Compound, Space group, Functional, Remark, Result
ordered K1.5Na0.5ThO3, C2/c, r²SCAN shifted to the HSE06 gap, -, threshold energy for direct absorption of 1 per micrometer 5.71 eV; calculated absorption onset relative to the band gap 0.44 eV; threshold energy for direct absorption of 10 per micrometer 6.20 eV; 589 nm absorption coefficient due to k-conserving transitions 0.00 per μm; photovoltaic efficiency limit of a 0.5 μm film from direct optical transitions 0.0 %
LaC2BrO6, C2/c, r²SCAN shifted to the HSE06 gap, -, threshold energy for direct absorption of 1 per micrometer 5.01 eV; calculated absorption onset relative to the band gap 0.05 eV; threshold energy for direct absorption of 10 per micrometer 5.09 eV; 589 nm absorption coefficient due to k-conserving transitions 0.00 per μm; photovoltaic efficiency limit of a 0.5 μm film from direct optical transitions 0.0 %
Cs2PbCl3F, Immm, r²SCAN shifted to the HSE06 gap + SOC, -, threshold energy for direct absorption of 1 per micrometer 2.86 eV; calculated absorption onset relative to the band gap 0.00 eV; threshold energy for direct absorption of 10 per micrometer 4.19 eV; 589 nm absorption coefficient due to k-conserving transitions 0.00 per μm; photovoltaic efficiency limit of a 0.5 μm film from direct optical transitions 6.2 %
vanadyl arsenate, Pnma, r²SCAN shifted to the HSE06 gap, -, threshold energy for direct absorption of 1 per micrometer 3.67 eV; calculated absorption onset relative to the band gap 0.08 eV; threshold energy for direct absorption of 10 per micrometer 4.12 eV; 589 nm absorption coefficient due to k-conserving transitions 0.00 per μm; photovoltaic efficiency limit of a 0.5 μm film from direct optical transitions 0.7 %
C8H16O5Sn, C2/c, r²SCAN+rVV10 shifted to the HSE06 gap, -, threshold energy for direct absorption of 1 per micrometer 4.85 eV; calculated absorption onset relative to the band gap 0.09 eV; threshold energy for direct absorption of 10 per micrometer 5.30 eV; 589 nm absorption coefficient due to k-conserving transitions 0.00 per μm; photovoltaic efficiency limit of a 0.5 μm film from direct optical transitions 0.0 %
CsRhPbH6, P3m1, r²SCAN shifted to the HSE06 gap, -, threshold energy for direct absorption of 1 per micrometer 3.03 eV; calculated absorption onset relative to the band gap 0.25 eV; threshold energy for direct absorption of 10 per micrometer 3.17 eV; 589 nm absorption coefficient due to k-conserving transitions 0.00 per μm; photovoltaic efficiency limit of a 0.5 μm film from direct optical transitions 3.8 %
PbCd(SeO3)2, R-3, r²SCAN shifted to the HSE06 gap + SOC, -, threshold energy for direct absorption of 1 per micrometer 3.86 eV; calculated absorption onset relative to the band gap 0.01 eV; threshold energy for direct absorption of 10 per micrometer 4.20 eV; 589 nm absorption coefficient due to k-conserving transitions 0.00 per μm; photovoltaic efficiency limit of a 0.5 μm film from direct optical transitions 0.1 %
BaAlBO4, Cm, r²SCAN shifted to the HSE06 gap, -, threshold energy for direct absorption of 1 per micrometer 6.99 eV; calculated absorption onset relative to the band gap 0.93 eV; threshold energy for direct absorption of 10 per micrometer 7.51 eV; 589 nm absorption coefficient due to k-conserving transitions 0.00 per μm; photovoltaic efficiency limit of a 0.5 μm film from direct optical transitions 0.0 %
NdAlO3, R-3c, r²SCAN shifted to the HSE06 gap, 4f levels left out, threshold energy for direct absorption of 1 per micrometer 6.07 eV; calculated absorption onset relative to the band gap 0.33 eV; threshold energy for direct absorption of 10 per micrometer 6.87 eV; 589 nm absorption coefficient due to k-conserving transitions 0.00 per μm; photovoltaic efficiency limit of a 0.5 μm film from direct optical transitions 0.0 %
RaLu2F8, C2/m, r²SCAN shifted to the HSE06 gap, -, threshold energy for direct absorption of 1 per micrometer 9.57 eV; calculated absorption onset relative to the band gap 0.37 eV; threshold energy for direct absorption of 10 per micrometer 10.25 eV; 589 nm absorption coefficient due to k-conserving transitions 0.00 per μm; photovoltaic efficiency limit of a 0.5 μm film from direct optical transitions 0.0 %
Gd2(C3H2O6)3·6H2O, R32, r²SCAN+rVV10 shifted to the HSE06 gap, -, threshold energy for direct absorption of 1 per micrometer 5.94 eV; calculated absorption onset relative to the band gap 0.11 eV; threshold energy for direct absorption of 10 per micrometer 7.05 eV; 589 nm absorption coefficient due to k-conserving transitions 0.00 per μm; photovoltaic efficiency limit of a 0.5 μm film from direct optical transitions 0.0 %
Na3Ho3HfS8, R-3m, r²SCAN shifted to the HSE06 gap, 4f levels left out, threshold energy for direct absorption of 1 per micrometer 3.23 eV; calculated absorption onset relative to the band gap 0.36 eV; threshold energy for direct absorption of 10 per micrometer 3.82 eV; 589 nm absorption coefficient due to k-conserving transitions 0.00 per μm; photovoltaic efficiency limit of a 0.5 μm film from direct optical transitions 2.9 %
Ag2CuF4, Cmmm, r²SCAN shifted to the HSE06 gap, -, threshold energy for direct absorption of 1 per micrometer 3.38 eV; calculated absorption onset relative to the band gap 0.62 eV; threshold energy for direct absorption of 10 per micrometer 4.19 eV; 589 nm absorption coefficient due to k-conserving transitions 0.00 per μm; photovoltaic efficiency limit of a 0.5 μm film from direct optical transitions 1.7 %
RbH2SI, Pmma, r²SCAN+rVV10 shifted to the HSE06 gap, -, threshold energy for direct absorption of 1 per micrometer 4.90 eV; calculated absorption onset relative to the band gap 0.10 eV; threshold energy for direct absorption of 10 per micrometer 5.61 eV; 589 nm absorption coefficient due to k-conserving transitions 0.00 per μm; photovoltaic efficiency limit of a 0.5 μm film from direct optical transitions 0.0 %
magnesium oxide, P63mc, r²SCAN shifted to the HSE06 gap, -, threshold energy for direct absorption of 1 per micrometer 5.28 eV; calculated absorption onset relative to the band gap 0.04 eV; threshold energy for direct absorption of 10 per micrometer 5.74 eV; 589 nm absorption coefficient due to k-conserving transitions 0.00 per μm; photovoltaic efficiency limit of a 0.5 μm film from direct optical transitions 0.0 %
Pd(O2)Cl2, P-1, r²SCAN+rVV10 shifted to the HSE06 gap, -, threshold energy for direct absorption of 1 per micrometer 3.16 eV; calculated absorption onset relative to the band gap 0.47 eV; threshold energy for direct absorption of 10 per micrometer 3.88 eV; 589 nm absorption coefficient due to k-conserving transitions 0.00 per μm; photovoltaic efficiency limit of a 0.5 μm film from direct optical transitions 2.5 %
Y2SnCl8, C2/m, r²SCAN+rVV10 shifted to the HSE06 gap, -, threshold energy for direct absorption of 1 per micrometer 3.68 eV; calculated absorption onset relative to the band gap 0.22 eV; threshold energy for direct absorption of 10 per micrometer 4.56 eV; 589 nm absorption coefficient due to k-conserving transitions 0.00 per μm; photovoltaic efficiency limit of a 0.5 μm film from direct optical transitions 0.5 %
C12H16N2O4, P21/c, r²SCAN+rVV10 shifted to the HSE06 gap, -, threshold energy for direct absorption of 1 per micrometer 4.38 eV; calculated absorption onset relative to the band gap 0.01 eV; threshold energy for direct absorption of 10 per micrometer 4.47 eV; 589 nm absorption coefficient due to k-conserving transitions 0.00 per μm; photovoltaic efficiency limit of a 0.5 μm film from direct optical transitions 0.0 %
CsKSe, Pnma, r²SCAN+rVV10 shifted to the HSE06 gap, -, threshold energy for direct absorption of 1 per micrometer 3.32 eV; calculated absorption onset relative to the band gap 0.13 eV; threshold energy for direct absorption of 10 per micrometer 4.01 eV; 589 nm absorption coefficient due to k-conserving transitions 0.00 per μm; photovoltaic efficiency limit of a 0.5 μm film from direct optical transitions 2.1 %
C14H16O2, P-1, r²SCAN+rVV10 shifted to the HSE06 gap, -, threshold energy for direct absorption of 1 per micrometer 5.70 eV; calculated absorption onset relative to the band gap 0.01 eV; threshold energy for direct absorption of 10 per micrometer 5.98 eV; 589 nm absorption coefficient due to k-conserving transitions 0.00 per μm; photovoltaic efficiency limit of a 0.5 μm film from direct optical transitions 0.0 %
CaSi(PO4)2, C2/m, r²SCAN shifted to the HSE06 gap, -, threshold energy for direct absorption of 1 per micrometer 8.18 eV; calculated absorption onset relative to the band gap 0.63 eV; threshold energy for direct absorption of 10 per micrometer 9.02 eV; 589 nm absorption coefficient due to k-conserving transitions 0.00 per μm; photovoltaic efficiency limit of a 0.5 μm film from direct optical transitions 0.0 %
ScInSnF6, P3m1, r²SCAN+rVV10 shifted to the HSE06 gap, -, threshold energy for direct absorption of 1 per micrometer 4.24 eV; calculated absorption onset relative to the band gap 0.19 eV; threshold energy for direct absorption of 10 per micrometer 4.35 eV; 589 nm absorption coefficient due to k-conserving transitions 0.00 per μm; photovoltaic efficiency limit of a 0.5 μm film from direct optical transitions 0.0 %
C3H2KN5O5, P21/c, r²SCAN+rVV10 shifted to the HSE06 gap, -, threshold energy for direct absorption of 1 per micrometer 3.09 eV; calculated absorption onset relative to the band gap 0.01 eV; 589 nm absorption coefficient due to k-conserving transitions 0.00 per μm; photovoltaic efficiency limit of a 0.5 μm film from direct optical transitions 2.8 %
BaSnNb2O8, C2/m, r²SCAN shifted to the HSE06 gap, -, threshold energy for direct absorption of 1 per micrometer 6.11 eV; calculated absorption onset relative to the band gap 0.30 eV; threshold energy for direct absorption of 10 per micrometer 6.32 eV; 589 nm absorption coefficient due to k-conserving transitions 0.00 per μm; photovoltaic efficiency limit of a 0.5 μm film from direct optical transitions 0.0 %
barium pyroborate, P21/c, r²SCAN shifted to the HSE06 gap, -, threshold energy for direct absorption of 1 per micrometer 6.00 eV; calculated absorption onset relative to the band gap 0.49 eV; threshold energy for direct absorption of 10 per micrometer 6.70 eV; 589 nm absorption coefficient due to k-conserving transitions 0.00 per μm; photovoltaic efficiency limit of a 0.5 μm film from direct optical transitions 0.0 %
Rb2KAgCl4, Cmcm, r²SCAN+rVV10 shifted to the HSE06 gap, -, threshold energy for direct absorption of 1 per micrometer 4.69 eV; calculated absorption onset relative to the band gap 0.07 eV; threshold energy for direct absorption of 10 per micrometer 5.28 eV; 589 nm absorption coefficient due to k-conserving transitions 0.00 per μm; photovoltaic efficiency limit of a 0.5 μm film from direct optical transitions 0.0 %
Cs2VBr4, I4/mmm, r²SCAN+U+rVV10 shifted to the HSE06 gap, -, threshold energy for direct absorption of 1 per micrometer 5.26 eV; calculated absorption onset relative to the band gap 1.47 eV; threshold energy for direct absorption of 10 per micrometer 5.42 eV; 589 nm absorption coefficient due to k-conserving transitions 0.00 per μm; photovoltaic efficiency limit of a 0.5 μm film from direct optical transitions 0.0 %
ordered In0.5Al0.5N, Pna21, r²SCAN shifted to the HSE06 gap, -, threshold energy for direct absorption of 1 per micrometer 2.80 eV; calculated absorption onset relative to the band gap 0.02 eV; threshold energy for direct absorption of 10 per micrometer 3.63 eV; 589 nm absorption coefficient due to k-conserving transitions 0.00 per μm; photovoltaic efficiency limit of a 0.5 μm film from direct optical transitions 7.0 %
C12H18O4, P-1, r²SCAN+rVV10 shifted to the HSE06 gap, -, threshold energy for direct absorption of 1 per micrometer 6.53 eV; calculated absorption onset relative to the band gap 0.03 eV; threshold energy for direct absorption of 10 per micrometer 6.95 eV; 589 nm absorption coefficient due to k-conserving transitions 0.00 per μm; photovoltaic efficiency limit of a 0.5 μm film from direct optical transitions 0.0 %
LiBiMgF6, P-31c, r²SCAN shifted to the HSE06 gap, -, threshold energy for direct absorption of 1 per micrometer 6.75 eV; calculated absorption onset relative to the band gap 0.11 eV; threshold energy for direct absorption of 10 per micrometer 6.86 eV; 589 nm absorption coefficient due to k-conserving transitions 0.00 per μm; photovoltaic efficiency limit of a 0.5 μm film from direct optical transitions 0.0 %
ordered Rb0.5Na0.5NH2, Pnma, r²SCAN+rVV10 shifted to the HSE06 gap, -, threshold energy for direct absorption of 1 per micrometer 3.72 eV; calculated absorption onset relative to the band gap 0.16 eV; threshold energy for direct absorption of 10 per micrometer 5.83 eV; 589 nm absorption coefficient due to k-conserving transitions 0.00 per μm; photovoltaic efficiency limit of a 0.5 μm film from direct optical transitions 0.6 %
Fr2KCmF6, I4/m, r²SCAN shifted to the HSE06 gap, -, threshold energy for direct absorption of 1 per micrometer 7.72 eV; calculated absorption onset relative to the band gap 2.07 eV; threshold energy for direct absorption of 10 per micrometer 7.84 eV; 589 nm absorption coefficient due to k-conserving transitions 0.00 per μm; photovoltaic efficiency limit of a 0.5 μm film from direct optical transitions 0.0 %